Calculated properties

AgGaSeS (I2_12_12_1) | r2SCAN | strongest IR peak position: 339 cm⁻¹ | integrated IR intensity (strongest peak): 200 km/mol | total infrared intensity: 926 km/mol | highest polar LO phonon frequency: 365 cm⁻¹
LaPd8Pt4 (I4/mmm) | r2SCAN | heat of formation: -0.34 eV atom⁻¹
Ca5In4Sn (P4/mmm) | HSE06 | calculated band-gap energy: 0.00 eV
zinc silicate-III (Pnma), O_i center | r2SCAN with HSE06 band edges | zero-phonon energy for hole capture at a centre of charge -1: 2.67 eV
Cu2SiSe3(010) (Cc) with an Ag3Sn(100) (Pmmn) overlayer | r2SCAN+rVV10 | d_min (film–substrate): 2.46 angstrom | interface dipole (ID): -0.366 eV
LiYPaS4 (Imma) | r2SCAN+rVV10 | E_hull: 68 meV per atom | cohesive energy per atom: 5.57 eV atom⁻¹ | crystallographic density Dx: 4.25 g cm⁻³ | formation energy per atom including spin-orbit coupling: -1.982 eV atom⁻¹
SrAg2GeO4 (I222) | r2SCAN shifted to the HSE06 gap | calculated blueshift of the absorption onset from the bandgap: 1.33 eV | optical absorption edge at 10 μm⁻¹ (direct transitions only): 3.86 eV | direct optical absorption coefficient α at λ = 589 nm: 0.00 per μm | ideal solar cell efficiency for a 0.5 μm thick absorber with direct absorption only: 4.9 %
ordered Hg0.2Zn0.8Te (I-4m2), at a pressure of 4 GPa | SevenNet-0 (machine-learned potential) | atomic volume: 28.5 Å3/atom
La3Au3Bi4 (I-43d) | r2SCAN+rVV10 | E_hull: 0.0 meV per atom | cohesive energy per atom: 4.38 eV atom⁻¹ | crystallographic density Dx: 11.1 g cm⁻³ | formation energy per atom including spin-orbit coupling: -0.929 eV atom⁻¹
Cu2ZnSiTe2S2 (Fmm2), at 600 K | r2SCAN | median mean free path (MFP) of heat-conducting phonons: 38 nm | v_median of heat-carrying phonons: 2.2 km s⁻¹ | median lifetime of heat-carrying phonons: 15 ps
Ca(111) on TiAl-ended Ti3AlN(111) (antiperovskite structure) | r2SCAN+rVV10 | work of interfacial separation per unit area: 2.25 J/m^2 | work of adhesion (capped at twice the metal surface energy): 1.12 J/m^2 | wetting angle: 0 ° | equilibrium interfacial distance d0: 2.67 angstrom
largely disordered Zn3Hf on amorphous HfO2 with 2 O/nm² between them | r2SCAN (remark: a learned potential made the glass) | work function of the separated electrode: 4.485 eV | ideal work of separation with unrelaxed surfaces: 3.063 J/m^2